cuprous telluride (Cu₂Te) (C2/m) by Boltzmann equation in r2SCAN+rVV10 (remark: without scattering by electrons; metallic, and in good metals electrons carry most of the heat; the lattice part leaves out scattering by electrons, so may be too high) -> ratio of the lattice thermal conductivity in r2SCAN with dispersion forces at 300 K in the best direction to that in the worst 2.73, lattice thermal conductivity in r2SCAN with dispersion forces at 300 K in the worst direction 0.78 W/(m K), mean lattice thermal conductivity at 300 K by the Boltzmann equation in r2SCAN 1.56 W/(m K) [experiment: Cu2Te (phase not stated): thermal conductivity 4 W/(m K) (polycrystal, 300 K, spark plasma sintered, heavily p-type from Cu vacancies, total conductivity)]